Computed values

crystal & symmetry & system & theory & remark & result & expt. \\
\hline
Tm2Si2O7 & C2/m & - & r2SCAN & - & hydrostatic bulk modulus 156 GPa & - \\
VIr/H-terminated diamond(111) interface & - & - & r²SCAN with HSE06 band edges & this method failed its lab check & electron barrier 4.42 eV; hole barrier 0.88 eV & - \\
Fddd TiSi2(111) deposited on P63mc AlN(10-10) & - & - & r²SCAN+rVV10 & this method failed a lab check: work of separation & work of separation 1.81 J/m² & - \\
U2In3Sn3 & Pmmm & - & r2SCAN & - & calculated band gap 0.0 eV & - \\
Ag6SiO4(SeO4) & I41/amd & Cl(O) center, 16h site at (0, 0.06, 0.82) & HSE06 & - & transition level above valence band (+1/0) 0.65 eV; transition level below conduction band (+1/0) 0.16 eV & - \\
Cs2RbSb2Br9 & P-3m1 & - & r²SCAN+rVV10 & - & bulk modulus 16 GPa & - \\
BiTeO4 & C2 & - & r²SCAN shifted to the HSE06 gap & - & refractive index at long wavelengths 2.25; electronic permittivity 5.05; refractive index at 589 nm 2.33; birefringence at long wavelengths 0.099; birefringence at 589 nm 0.120; Abbe number 21 & - \\
Ba2(TeO2)(TeO3) & Pm & - & r²SCAN shifted to the HSE06 gap & - & calculated onset above band gap 1.19 eV; onset of direct absorption at 10 per μm 4.21 eV; direct absorption at 589 nm 0.15 per μm; efficiency of an ideal solar cell 0.5 μm thick by direct absorption 6.5 % & - \\
Pt7Ni2 & P-31m & biaxially strained by +0.8% in the (11-20) plane & HSE06 & - & volume 15 Å³/atom & - \\
BaAl4 & I4/mmm & - & r2SCAN & - & mean on site force constant (Ba) 75 N/m; mean on site force constant (Al) 87 N/m & - \\
B2SbP & Pmc21 & - & HSE06 & - & calculated band gap 0.9 eV & - \\
amorphous Si-N-O (40 at.% N and 20 at.% O, balance Si) & - & Pt(Si) center, site-averaged & HSE06 & this method failed its lab check in oxides; a learned potential made the glass & transition level above valence band (0/-1) 1.71 eV; transition level below conduction band (0/-1) 2.97 eV; transition level above valence band (-1/-2) 2.60 eV; transition level below conduction band (-1/-2) 2.09 eV & - \\
Be4Si2PN7 & C2 & - & r2SCAN & - & formation energy -1.3 eV/atom & - \\
Co(PF6)2 & P-1 & - & r²SCAN+U+rVV10 & - & bulk modulus 30 GPa & - \\
ZnAlSbTe & R3m & temperature: 300 K & r²SCAN+rVV10 & - & lattice thermal conductivity within one 100 nm grain (a) 7.9 W/(m K); lattice thermal conductivity within one 100 nm grain (b) 7.9 W/(m K); lattice thermal conductivity within one 100 nm grain (c) 5.8 W/(m K) & - \\
zinc-blende CdS & F-43m & +4.5% shear strain between [110] and [001] & r2SCAN & - & calculated smallest direct gap 1.431 eV & unstrained CdS (zincblende, F-43m): band gap = 2.4 eV (300 K, direct) \\